- RuPdNi₂ intermetallic (No. 123), fixed MnPdNi₂ cell: HSE06 (remark: doubtful: it relaxed to a cell whose proportions differ from the given one's by over 8%) near-Fermi-level density of states (DOS, window half-width ≈ 0.2 eV) 0.551 states/eV per atom, spin polarisation of the electronic states near the Fermi level -47.32 %, largest single-site spin moment (m_max) 2.426 μ_B
- TaIr₂Cu intermetallic (No. 139): r2SCAN near-Fermi-level density of states (DOS, window half-width ≈ 0.2 eV) 0.478 states/eV per atom, ⟨vF⟩ 5.708 10⁵ m/s, free-carrier plasma energy averaged over all directions 5.754 eV, ħω_p,ab 4.768 eV, unscreened plasma frequency along c 7.339 eV, ρ0λ averaged over transport directions 9.841 10⁻¹⁶ Ω m²